- AgAlS₂ (R-3m, #166): r2SCAN+rVV10 cell volume V (hexagonal axes) 232.8 Å³, number of formula units Z 3
- Ti₃ZnC (Pm-3m, #221): PET-OMat-S (machine-learned potential) conventional cell volume (Z = 1) 72.41 Å³